Compound, Symmetry, Functional, Result
orthorhombic SnO (stannous oxide), No. 64, r²SCAN with spin–orbit coupling, valence spin splitting 0.00 meV; valence spin splitting coefficient α 0.00 eV Å; conduction spin splitting 0.00 meV; conduction spin splitting coefficient α 0.00 eV Å
monoclinic ZnSeO3·H2O, No. 14, r²SCAN with spin–orbit coupling, valence spin splitting 0.00 meV; valence spin splitting coefficient α 0.00 eV Å; conduction spin splitting 0.00 meV; conduction spin splitting coefficient α 0.00 eV Å
CuAlP2Se6, R3, r²SCAN with spin–orbit coupling, valence spin splitting 19 meV; conduction spin splitting 0.00 meV; conduction spin splitting coefficient α 0.28 eV Å
monoclinic Ge2SiAs3, No. 12, r²SCAN with spin–orbit coupling, valence spin splitting 0.00 meV; valence spin splitting coefficient α 0.00 eV Å; conduction spin splitting 0.00 meV; conduction spin splitting coefficient α 0.00 eV Å
monoclinic ThTe2I2, No. 12, r²SCAN with spin–orbit coupling, valence spin splitting 0.00 meV; valence spin splitting coefficient α 0.00 eV Å; conduction spin splitting 0.00 meV; conduction spin splitting coefficient α 0.00 eV Å
orthorhombic Sr2SnS5, No. 18, r²SCAN with spin–orbit coupling, valence spin splitting 1 meV; conduction spin splitting 0.00 meV
monoclinic TlHgIF2, No. 11, r²SCAN with spin–orbit coupling, valence spin splitting 0.00 meV; valence spin splitting coefficient α 0.00 eV Å; conduction spin splitting 0.00 meV; conduction spin splitting coefficient α 0.00 eV Å
tetragonal K2ZnCl2F2, No. 139, r²SCAN with spin–orbit coupling, valence spin splitting 0.00 meV; valence spin splitting coefficient α 0.00 eV Å; conduction spin splitting 0.00 meV; conduction spin splitting coefficient α 0.00 eV Å
Ba3CaPb2O6, P-3m1, r²SCAN with spin–orbit coupling, valence spin splitting 0.00 meV; valence spin splitting coefficient α 0.00 eV Å; conduction spin splitting 0.00 meV; conduction spin splitting coefficient α 0.00 eV Å
tetragonal CaCd4O5, No. 87, r²SCAN with spin–orbit coupling, valence spin splitting 0.00 meV; valence spin splitting coefficient α 0.00 eV Å; conduction spin splitting 0.00 meV; conduction spin splitting coefficient α 0.00 eV Å
triclinic C12H16Cl2O3S, No. 2, r²SCAN with spin–orbit coupling, valence spin splitting 0.00 meV; valence spin splitting coefficient α 0.00 eV Å; conduction spin splitting 0.00 meV; conduction spin splitting coefficient α 0.00 eV Å
triclinic C10H9NO4, No. 2, r²SCAN with spin–orbit coupling, valence spin splitting 0.00 meV; valence spin splitting coefficient α 0.00 eV Å; conduction spin splitting 0.00 meV; conduction spin splitting coefficient α 0.00 eV Å